Simulation summary

Pd5In (space group C2/m) by HSE -> calculated band gap 0.00 eV
Mo2N3 (space group Cm), (010) surface, 8.5 Å film by HSE -> calculated band gap 0.36 eV
CaF2, Al migration by the vacancy mechanism, fluorite-type, on Ca's site, paired with a vacancy of Ca, charge -1 by RPA+ on r2SCAN's orbitals (remark: this method missed its lab check) -> migration energy Em for 3D transport 1.67 eV
Ba1 O9 Te1 W2 (space group #4) by r²SCAN -> avg. on-site spring constant k of Ba 70 N/m, avg. on-site spring constant k of W 796 N/m, avg. on-site spring constant k of Te 410 N/m, avg. on-site spring constant k of O 257 N/m